{"formula": "Ba2GdBiO6", "sg": "Fm-3m", "xc": "PBE+U", "remark": "other calculations of this phase find no net moment", "total magnetic moment [μB per formula unit]": 7.0}
{"formula": "LaPdGe3", "sg": "I4mm, tetragonal", "xc": "r2SCAN meta-GGA", "magnetic moment [μB per formula unit]": 0.00}